Simulation summary

Compound & Space group & Theory & Remark & top zone-centre optical mode [cm-1] \\
\hline
Cu2CdSnS4 & Pmn21 & r²SCAN & without LO-TO splitting & 355 \\
TaRu7 & No. 225 & GFN1-xTB (tight binding) & without LO-TO splitting & 203 \\
Ga5PN3Sb & No. 44 & GGA-PBEsol & without LO-TO splitting & 539 \\
Ge4Se3S & No. 2 & r2SCAN+rVV10 & without LO-TO splitting & 291 \\
CdBr3 & No. 5 & PET-OMAD-S (machine-learned potential) & without LO-TO splitting & 200 \\
Cd3HgSeTe3 & No. 25 & GGA-PBEsol & without LO-TO splitting & 174 \\
GeTi3O8 & P2/m & GGA-PBEsol & without LO-TO splitting & 799 \\
V2Te2O7F2 & No. 2 & r2SCAN+U+rVV10 & without LO-TO splitting & 981 \\